Formula  Space group  Functional  Result
AsTaS4  Cmmm  PBE  unit-cell volume 258.8 Å³; number of atoms in the cell 12; volume per atom 21.57 Å³
Y2Pd2Au  P4/mbm  r²SCAN  unit-cell volume 211.0 Å³; number of atoms in the cell 10
Os2BeSi2  I4/mmm  r²SCAN  unit-cell volume 121.5 Å³; number of atoms in the cell 10
Sc6CrBi2  P-62m  r²SCAN  unit-cell volume (Z = 1) 214.8 Å³
rock-salt ThC  Fm-3m  PBEsol  unit-cell volume 148.4 Å³; number of atoms in the cell 8; volume per atom 18.55 Å³
Li2WO4  R-3  vdW-DF2  unit-cell volume (hexagonal axes, Z = 18) 1792 Å³
Sb4TeSe3Br4  P3m1  rVV10  unit-cell volume (Z = 1) 377.7 Å³
Lu2Ge2O7  P-1  r²SCAN  unit-cell volume 536.8 Å³; number of atoms in the cell 44